DFT results

r2SCAN predicts that Li₂AlBO₄ (I-4, no. 82) has a volume of the conventional unit cell of 137.8 Å³ and a number of atoms in the cell of 16.
r2SCAN gives Co2RhS4 (Imma) a volume of the conventional unit cell (28 atoms) of 448.8 Å³ and a volume per atom of 16.03 Å³.
r2SCAN+rVV10 gives RbNaZnTe₂ (C2/c, no. 15) a volume of the conventional unit cell (20 atoms) of 692.8 Å³ and a volume per atom of 34.64 Å³.
PBEsol gives Cd₂HgS₂Te (P3m1, no. 156) a unit cell volume of 167.8 Å³ and a number of atoms in the cell of 6.
WC gives LaKF₄ (P4/mmm, no. 123) a unit cell volume (Z = 1) of 101.3 Å³.
SOGGA predicts that Ga₈As₇Sb (I-42m, no. 121) has a unit cell volume of 739.2 Å³, a number of formula units Z of 2 and a volume per atom of 23.10 Å³.
r2SCAN predicts that NiAu3 (P4/mmm) has a unit cell volume (Z = 1) of 62.91 Å³ and a volume per atom of 15.73 Å³.
r2SCAN+rVV10 predicts that GaGeSe (R-3m) has a unit-cell volume (hexagonal axes, 18 atoms) of 431.5 Å³.
HSE06 gives YTiRuAg (P4mm, no. 99) a unit-cell volume of 75.15 Å³ and a number of atoms in the cell of 4.
LDA predicts that B20 RuGe has a unit cell volume of 110.2 Å³ and a number of formula units Z of 4.
PBE gives YHfCoNi (Pmc2₁, no. 26) a cell volume of 142.6 Å³, a number of atoms in the cell of 8 and a volume per atom of 17.82 Å³.
PET-OMat-S (machine-learned potential) gives FeCoNi₂ (P4mm, no. 99) a unit cell volume of 44.07 Å³, a number of atoms in the cell of 4 and a volume per atom of 11.02 Å³.
r2SCAN gives hexagonal FeGe (P6/mmm, no. 191) a volume of the unit cell of 88.96 Å³ and a number of formula units Z of 3.
HSE06 predicts that CsGeO₆I (P312, no. 149) has a volume of the conventional unit cell (9 atoms) of 150.9 Å³.
r2SCAN+D3(BJ) gives HfZrTiTe₆ (Cm, no. 8) a conventional cell volume of 531.9 Å³ and a number of atoms in the cell of 18.
PET-MAD-S 1.6 (machine-learned potential) gives K2BaSrI6 (R3) a unit cell volume (hexagonal axes) of 1507 Å³, a number of formula units Z of 3 and a volume per atom of 50.23 Å³.